First-principles data

Co2NiBe3 [P-3m1] by r2SCAN, harmonic => band-edge frequency ratio f_upper/f_lower of the first phononic bandgap calculated with r2SCAN (1 if no gap exists) 1.74, maximum phonon frequency (r2SCAN) 544 cm⁻¹, r2SCAN frequency of the lowest optical mode at Γ (negative values denote imaginary frequencies) 229 cm⁻¹, r2SCAN Ni-projected mean phonon frequency ⟨ω⟩ 234 cm⁻¹, 1D u_rms(Ni) at 298 K (r2SCAN) 0.058 Å, 1D u_rms(Ni) at 0 K (r2SCAN) 0.0369 Å
ErCuSb2 [P4/nmm] by r2SCAN, harmonic => band-edge frequency ratio f_upper/f_lower of the first phononic bandgap calculated with r2SCAN (1 if no gap exists) 1, maximum phonon frequency (r2SCAN) 176 cm⁻¹, r2SCAN frequency of the lowest optical mode at Γ (negative values denote imaginary frequencies) 27 cm⁻¹, r2SCAN Sb-projected mean phonon frequency ⟨ω⟩ 119 cm⁻¹, 1D u_rms(Sb) at 298 K (r2SCAN) 0.096 Å, 1D u_rms(Sb) at 0 K (r2SCAN) 0.038 Å
Li₃LaAs₂ [P3̄m1, No. 164] by r2SCAN, harmonic => band-edge frequency ratio f_upper/f_lower of the first phononic bandgap calculated with r2SCAN (1 if no gap exists) 1.16, maximum phonon frequency (r2SCAN) 430 cm⁻¹, r2SCAN frequency of the lowest optical mode at Γ (negative values denote imaginary frequencies) 106 cm⁻¹